formula  symmetry  case  functional  remark  result  observed
SbAsP2  Cm  -  r²SCAN+rVV10  -  formation energy 0.09 eV/atom  -
ThHf2  P6/mmm  -  r²SCAN  -  formation energy 0.19 eV/atom  -
perovskite YFeO3  -  -  GGA-PBE  -  density 5.61 g/cm³; energy above competing phases 31 meV/atom; cohesive energy 6.12 eV/atom  density 5.667 g/cm³ (perovskite, from unit-cell volume)
PbSnS3  Pnma  -  r²SCAN  -  magnetic moment 0.00 μB/atom  -
ScYGaN3  P3m1  -  GGA-PBE  without LO-TO splitting  highest zone-center phonon 605 cm-1  -
LiAl(SO4)2  P-4  gap: HSE06, wavelength: 589, thickness: 500  r²SCAN with independent particles and HSE06's gap  -  electronic permittivity by independent particles 2.17  -
hcp Zn  P63/mmc  -  GGA-PBEsol  -  density of states within about 0.2 eV of the Fermi level 0.200 states/eV per atom; mean Fermi velocity 13.71 10⁵ m/s; Drude plasma energy (mean over directions) 9.096 eV; Drude plasma energy (in the basal plane) 8.079 eV; Drude plasma energy (along c) 10.85 eV; resistivity times mean free path, ρλ (mean over directions) 9.449 10⁻¹⁶ Ω m²  plasma energy 10.01 eV
Eu4Cu2S5  P-3m1  -  GGA-PBE  -  magnetic moment 2.54 μB/atom  -
NaAgF2  R-3m  -  r²SCAN, with polar phonons by Feynman's polaron  -  mass of the electrons' large polaron 1.775 mₑ  -
AcPdGe2Si  I4mm  -  phonons alone in r²SCAN, at 300 K  -  mean free path of electrons at 300 K in r2SCAN 12.2 nm  -
LiGa2Al2  I4/mmm  -  r²SCAN  -  resistivity at 300 K 6.9 μΩ cm  -
HfTa2C3  P-3m1  -  GGA-PBEsol  -  density of states within about 0.2 eV of the Fermi level 0.267 states/eV per atom; shear modulus (Hill average) 226.5 GPa; Young's modulus (Hill average) 547.1 GPa; elastic constant C11 599.7 GPa; elastic constant C12 147.6 GPa; elastic constant C13 187.8 GPa  -
Nb4C3  Pm-3m  -  r²SCAN  -  calculated band gap 0.00 eV  -
Ho2Lu4O9  Cm  -  r²SCAN  -  formation energy -3.83 eV/atom  -
NbRuAs  Pnma  -  GGA-PBEsol  -  density 9.89 g/cm³; states at Fermi level 0.30 per eV per atom  -
fcc Al  -  -  GGA-PBE  -  density of states within about 0.2 eV of the Fermi level 0.408 states/eV per atom; mean Fermi velocity 14.18 10⁵ m/s  -
Ca2SiB7  Pmc21  compare: mixture  GGA-PBEsol  -  volume in PBEsol 11.39 Å³ per atom; formation energy in PBEsol -0.413 eV per atom  -
SmAgSe2  P3m1  -  r²SCAN+rVV10  4f levels left out  calculated band gap 1.95 eV  -
TiNbAlC  P-6m2  -  MACE-MPA-0 (machine-learned potential)  without LO-TO splitting  highest zone-center phonon 573 cm-1  -
CoBr2  I-42d  -  r²SCAN+U  -  volume 30.7 Å³/atom  -
zincblende MgS  -  -  GGA-PBEsol  -  lattice constant a 5.649 Å; density 2.077 g/cm³; mean distance to the nearest neighbour 2.446 Å; mean distance from Mg to its 4 nearest neighbours 2.446 Å  a = 5.62 Å (zincblende); MgS (cubic, Fm-3m): density 2.68 g/cm³ (298 K)
LiAgTe  P4/nmm  -  HSE  -  calculated least direct gap 1.42 eV  -
MoSeTe  P-3m1  2D sheet, 1 layer  PBE+D2  -  cleavage energy 0.46 J/m2  -
YAu2Sn  Fm-3m  -  optB88-vdW  -  density of states within about 0.2 eV of the Fermi level 0.354 states/eV per atom; mean Fermi velocity 9.615 10⁵ m/s  -
ordered Sc0.5In0.25Al0.25N  R3m  -  TPSS  -  electron effective mass 0.44 m_e  -
ordered AlSb0.5P0.5  R-3m  -  GGA-PBEsol  -  density 4.438 g/cm³; mean distance to the nearest neighbour 2.613 Å; lattice constant a 3.673 Å; lattice constant c 19.85 Å; mean distance from the Sb site to its 6 nearest neighbours 2.871 Å  -
Li3InN2  Ia-3  -  HSE  -  calculated least direct gap 2.34 eV; density 4.27 g/cm³; energy above competing phases -54 meV/atom  -
CuZnGe  F-43m  -  r²SCAN  -  volume 15.5 Å³/atom  -
Lu2Rh5B2  Pbam  -  GGA-PBE  -  volume 15.1 Å³/atom  -
MgIrZn2  I4/mmm  -  a learned potential, Reuss's bound at 300 K, on a structure that the potential relaxed and DFT didn't  -  Reuss bulk modulus at 300 K by a learned potential 122.7 GPa  -
Rb2Zn2AsP  P-6m2  -  r²SCAN+rVV10  -  calculated Kane energy of the transition across the least direct gap 2.26 eV  -
Rb2PdCr9S16  P1  -  r²SCAN  -  formation energy -1.07 eV/atom  -